TaTi8 (#139), (110) face, slab thickness = 12.2 Å by hybrid DFT (HSE06) (remark: doubtful: it includes the strain energy of another functional's geometry) -> E_surf 1.83 J/m^2